Computed values

Crystal	Symmetry	Case	Functional	Remark	Result
Na₂TlSbS₄	#114	-	DFT-HSE06	-	calculated least direct gap 2.93 eV; calculated band gap with spin-orbit coupling 2.63 eV; calculated least direct gap with spin-orbit coupling 2.84 eV
ScTi2InN	P4/mmm	-	DFT-r2SCAN	-	field gradient Vzz (Sc) -4.98 ×10²¹ V/m²; field gradient's asymmetry (Sc) 0.00; quadrupole coupling size (Sc) 26.5 MHz; highest NQR line (Sc) 5.68 MHz; field gradient Vzz (Ti) -8.10 ×10²¹ V/m²; field gradient's asymmetry (Ti) 0.12
Ni₂Cu₄Al	#160	-	DFT-r2SCAN	-	volume 11.6 Å³ per atom
Li₃NbS₂Se₂	#35	+0.8% biaxial strain parallel to (100)	DFT-HSE06	-	volume 29.8 Å³ per atom
Sc₂CuAl₃	#166	-	DFT-r2SCAN	-	permittivity at 633 nm (ε1) -3.4; permittivity at 633 nm (ε2) 15
SnIrS₄	#10	-	r²SCAN+rVV10	-	elastic constant (C46) 0.0 GPa
Sc₆Sn₂SiTe₃	#12	at p = 1 GPa	HSEsol+SOC	-	calculated band gap 0.00 eV
SnS on SnS2	-	-	r²SCAN+rVV10 with HSE06 band edges	unreliable, as it has next to no gap	electron barrier from the lower sheet into the upper 1.686 eV